Calculated properties

Formula & Space group & Functional & Result \\
\hline
Sr2Ir3ZnSi4 & No. 115 & r2SCAN meta-GGA & mean Bader effective charge QB of Sr 1.37 e; mean Bader effective charge QB of Ir -1.79 e; mean Bader effective charge QB of Zn 0.18 e; mean Bader effective charge QB of Si 0.61 e \\
RbSrTiCl6 & No. 9 & r2SCAN+U+rVV10 & mean Bader effective charge QB of Rb 0.87 e; mean Bader effective charge QB of Sr 1.66 e; mean Bader effective charge QB of Ti 1.92 e; mean Bader effective charge QB of Cl -0.74 e \\
BaZn5 & No. 191 & r2SCAN meta-GGA & mean Bader effective charge QB of Ba 1.11 e; mean Bader effective charge QB of Zn -0.22 e \\
ScRhCuZn & No. 119 & r2SCAN meta-GGA & mean Bader effective charge QB of Sc 1.55 e; mean Bader effective charge QB of Rh -1.12 e; mean Bader effective charge QB of Cu -0.40 e; mean Bader effective charge QB of Zn -0.03 e \\
K3VTe2Se2 & Fmm2 & r2SCAN+rVV10 & mean Bader effective charge QB of K 0.80 e; mean Bader effective charge QB of V 1.35 e; mean Bader effective charge QB of Te -0.96 e; mean Bader effective charge QB of Se -0.92 e \\
LiLuOSe & No. 129 & r2SCAN meta-GGA & mean Bader effective charge QB of Li 0.86 e; mean Bader effective charge QB of Lu 2.14 e; mean Bader effective charge QB of O -1.41 e; mean Bader effective charge QB of Se -1.59 e \\
Sc2RuBi & No. 123 & r2SCAN meta-GGA & mean Bader effective charge QB of Sc 1.44 e; mean Bader effective charge QB of Ru -1.98 e; mean Bader effective charge QB of Bi -0.91 e \\
Li2Ni3GaO8 & C2/m & r2SCAN+U & mean Bader effective charge QB of Li 0.90 e; mean Bader effective charge QB of Ni 1.52 e; mean Bader effective charge QB of Ga 1.98 e; mean Bader effective charge QB of O -1.04 e \\
RbMnSn2Br8 & No. 2 & r2SCAN+U+rVV10 & mean Bader effective charge QB of Rb 0.87 e; mean Bader effective charge QB of Mn 1.37 e; mean Bader effective charge QB of Sn 1.25 e; mean Bader effective charge QB of Br -0.59 e \\
Ca6Al3Si8N18 & No. 1 & r2SCAN meta-GGA & mean Bader effective charge QB of Ca 1.51 e; mean Bader effective charge QB of Al 2.49 e; mean Bader effective charge QB of Si 3.16 e; mean Bader effective charge QB of N -2.33 e \\
trisodium niobate & No. 12 & r2SCAN meta-GGA & mean Bader effective charge QB of Na 0.87 e; mean Bader effective charge QB of Nb 2.78 e; mean Bader effective charge QB of O -1.35 e \\
Y3InAl & No. 63 & r2SCAN meta-GGA & mean Bader effective charge QB of In -1.56 e; mean Bader effective charge QB of Al -1.41 e \\